First-principles data

According to r²SCAN+U, O$_{6}$Pb$_{2}$ReTi [Pmm2, #25] has a unit cell volume of 125.8 Å³ and a number of formula units Z of 1. According to DFT-PBEsol, BGa$_{4}$In$_{3}$Sb$_{8}$ [P3m1, #156] has a unit cell volume (16 atoms) of 468.0 Å³ and a volume per atom of 29.25 Å³. According to r²SCAN+U+rVV10, Cl$_{6}$MoW [P312, #149] has a volume of the unit cell of 193.4 Å³, a number of formula units Z of 1 and a volume per atom of 24.18 Å³. According to r²SCAN+rVV10, EuCO3 [Pmmn] has a cell volume V of 112.2 Å³, a number of atoms in the cell of 10 and a volume per atom of 11.22 Å³.